DFT results

Q: What does PBEsol give for hexagonal AuCoMn₂Ge₂ (space group No. 187) (remark: not the ground state)?
A: The cell volume V is 82.74 Å³ and the number of atoms in the cell is 6.

Q: What does MACE-MPA-0 (machine-learned potential) give for cubic Sn₂Pd (space group No. 225)?
A: The cell volume V (12 atoms) is 285.3 Å³.

Task: estimate the SevenNet-0 (machine-learned potential) result for monoclinic Sn₄GePb₇ (space group No. 8).
Answer: cell volume V 958.7 Å³ and number of atoms in the cell 24

Q: What does r2SCAN+rVV10 give for Rb4Au6S5 (space group P-62c)?
A: The cell volume V (Z = 2) is 834.6 Å³.